Simulation summary

formula; symmetry; theory; remark; total spin moment [μB/formula unit]
Nb3VO8; C2/m; r2SCAN-L; another spin order may be lower; 1.87
AgCuGa2Se4; I-4; r2SCAN; -; 0.00